First-principles data

- tetragonal BiOCl(001)/rutile-type RuO₂(110) stack: r2SCAN+rVV10 (remark: this method missed its lab check) static permittivity of the film's bulk crystal along the normal 11.8, electronic permittivity of the film's bulk crystal along the normal 4.77